Computed values

Calculations on sodium erbium tetrafluoride (I4₁/amd) with r²SCAN (remark: 4f moments left out) yield a net spin moment of 0.00 μB per atom.

With r²SCAN, we obtain for La₂InO (Cmcm) (remark: the magnetic order is undecided) a net spin moment of 0.07 μB per atom.

Calculations on YTa₂CrC₄ (Cmcm) with r²SCAN yield a net spin moment of 0.00 μB per atom.

With HSE12s, we obtain for Ti2FePd9 (P4/mmm) (+4.5% shear strain between [001] and [100]) a net spin moment of 0.39 μB per atom.

With r²SCAN, we obtain for CrPt₄PdP (P4/mmm) a net spin moment of 0.49 μB per atom.

Calculations on β-trizinc bis(orthophosphate) with r²SCAN yield a net spin moment of 0.00 μB per atom.

Calculations on KTl2Cu2F7 (I4/mmm) with r²SCAN yield a net spin moment of 0.00 μB per atom.

With r²SCAN, we obtain for nickel monophosphide (Pbca) a net spin moment of 0.00 μB per atom.

Calculations on Ra2Cu(OH)6 (P21/c) with r²SCAN+U yield a net spin moment of 0.07 μB per atom.

With r²SCAN, we obtain for Mg2Rh3Te (P-3m1) a net spin moment of 0.16 μB per atom.

Calculations on Ba₃La₇Cr₇Ti₃O₃₀ (P1) with r²SCAN+U yield a net spin moment of 0.06 μB per atom.

Calculations on AlPuF₆ (Fm3̄m) with r²SCAN+U yield a net spin moment of 0.62 μB per atom.

Calculations on YFe2Sn2 (I4/mmm) (on the lattice of YPd2Sn2) with LDA yield a net spin moment of 0.90 μB per atom.

With r²SCAN+rVV10, we obtain for K₄AgPu₃S₈ (C2/m) a net spin moment of 0.81 μB per atom.

With r²SCAN+rVV10, we obtain for Cs₄OsH₆ (Im3̄m) a net spin moment of 0.04 μB per atom.

With r²SCAN+rVV10, we obtain for Rb₃CaCe₃S₈ (R3̄m) a net spin moment of 0.07 μB per atom.

Calculations on a (112̄0) slab of Ru₄RhNi (P3m1) (t_film = 5.3 Å) with r²SCAN+rVV10 (remark: doubtful) yield a net spin moment of 0.45 μB per atom.

Calculations on L12 PtNi3 (Pm-3m) with SCAN yield a net spin moment of 0.73 μB per atom. In experiments on it, the saturation moment per atom is 0.415 μB (Cu3Au type, 0 K, ordered state).

With r²SCAN, we obtain for K₂CrH₅ (P4/mmm) a net spin moment of 0.00 μB per atom.

Calculations on FeNb₂VSe₁₀ (Pm) with r²SCAN+rVV10 yield a net spin moment of 0.00 μB per atom.

Calculations on orthorhombic MnCoSi ((001)-plane biaxial strain: +3%) with MS1 yield a net spin moment of 1.30 μB per atom.

Calculations on Mo2VSe2Te4 (P3m1) (+1% biaxial strain in the (0001) plane) with vdW-DF2 yield a net spin moment of 0.12 μB per atom.

With r²SCAN, we obtain for Zr₃Nb₂Ge₃ (P6₃/mcm) a net spin moment of 0.00 μB per atom.

Calculations on Sc₇Ru₂Te₂ (Imm2) with r²SCAN (remark: the magnetic order is undecided) yield a net spin moment of 0.00 μB per atom.